{"compound": "orthorhombic FeCo₅Al₃Si₃", "space_group": "Imm2, No. 44", "method": "r2SCAN", "remark": "doubtful", "mean separation ⟨d⟩ between iron and its 8 closest neighbors [angstrom]": 2.409}